Calculated properties

DFT-r2SCAN predicts that Mo2TaSi3 (Amm2) has a cell volume V of 175.9 Å³ and a number of formula units Z of 2. DFT-r2SCAN predicts that Cs₃RbK₂Sb₂ (P3m1, #156) has a unit cell volume of 401.3 Å³, a number of formula units Z of 1 and a volume per atom of 50.16 Å³. PET-MAD-S 1.6 (machine-learned potential) predicts that SnC8Si3 (P3m1) has a unit cell volume (12 atoms) of 116.2 Å³. DFT-r2SCAN gives LiBe4P3 (I4mm) a volume of the conventional unit cell of 229.1 Å³ and a number of formula units Z of 2. DFT-r2SCAN gives Y₂Sc₄SiS₅ (C2/m, #12) a unit-cell volume of 468.0 Å³ and a number of formula units Z of 2. r2SCAN+D3(BJ)-ATM gives Cs₂AsOF₅ (I4mm, #107) a volume of the unit cell of 361.4 Å³ and a number of formula units Z of 2. DFT-r2SCAN gives HoMn6Ge6 (P6/mmm) a conventional cell volume (Z = 1) of 188.8 Å³ and a volume per atom of 14.52 Å³. DFT-PBEsol predicts that Ag₂ZnSiSe₂Te₂ (C2, #5) has a cell volume V (Z = 2) of 417.9 Å³ and a volume per atom of 26.12 Å³. DFT-r2SCAN gives LaAgSb₂ (P4/nmm, #129) a unit cell volume of 214.6 Å³, a number of atoms in the cell of 8 and a volume per atom of 26.83 Å³. DFT-r2SCAN gives Cu₂ZnGeO₄ (P2/c, #13) a conventional cell volume (Z = 2) of 176.5 Å³. DFT-r2SCAN gives body-centered cubic elemental silver a unit-cell volume (2 atoms) of 34.83 Å³ and a volume per atom of 17.41 Å³. MACE-MPA-0 (machine-learned potential) gives CuHgTlTe₃ (Cm, #8) a conventional cell volume (12 atoms) of 405.5 Å³ and a volume per atom of 33.79 Å³.